With r²SCAN+rVV10, we obtain for the F_{i} defect in Cd2ZnTe2Se in #36 (remark: may include the filling of a band) a binding energy of one added F atom of 1.98 eV.